Simulation summary

According to r2SCAN+rVV10 with HSE06 band edges, P42/nmc ZrO2(101) on I4/mmm Ba2PbO4(112) has a valence offset (film less substrate) of -0.822 eV and a conduction offset (film less substrate) of 2.46 eV.